211 MAX phase Nb2AlC / r²SCAN with the coupling to phonons / linear specific heat coefficient at the r2SCAN level 4.95 mJ/(mol K²) [experimental value: Sommerfeld coefficient = 6 mJ/(mol K²) (MAX phase, low-temperature heat capacity)]